Mg2CoH4 (Fd-3m); r²SCAN; density ρ 2.92 g/cm^3; formation energy with respect to competing phases 401 meV atom⁻¹; cohesive energy per atom 2.37 eV/atom; electronic density of states at the Fermi level N(EF) 0.19 per eV per atom
amorphous S0.4As0.39Se0.21; r2SCAN+rVV10 (remark: a learned potential made the glass); density ρ 3.55 g/cm^3
MgB4 (Pnma); r²SCAN; density ρ 2.53 g/cm^3; formation energy with respect to competing phases -7 meV atom⁻¹; cohesive energy per atom 5.47 eV/atom [measured: density 2.495 g/cm³ (pycnometry)]
Au3InBiSb (Cmme), 2/2 superlattice; r²SCAN; density ρ 11.99 g/cm^3; average nearest-neighbour interatomic distance 2.814 Å; unit-cell edge length a 5.754 Å; b 17.33 Å; unit-cell edge length c 11.51 Å; mean Sb–neighbor distance (6 nearest neighbors) 2.851 Å
PbSnS2 (Pmc2_1); r2SCAN+rVV10; density ρ 6.42 g/cm^3; formation energy with respect to competing phases -2 meV atom⁻¹; cohesive energy per atom 3.78 eV/atom [measured: PbSnS2 (teallite, Pnma): density 6.36 g/cm³]
Sc4CoGa3 (Pmm2); r²SCAN; density ρ 4.999 g/cm^3; average nearest-neighbour interatomic distance 2.659 Å; unit-cell edge length a 3.475 Å; b 4.154 Å; unit-cell edge length c 10.31 Å; mean bond length between the Sc site and its 7 nearest neighbours 2.842 Å
TiWN2 (Imm2); r²SCAN; density ρ 11.02 g/cm^3; cohesive energy per atom 6.78 eV/atom; electronic density of states at the Fermi level N(EF) 0.04 per eV per atom
Ga5Al3 (C2/m); r²SCAN; density ρ 5.29 g/cm^3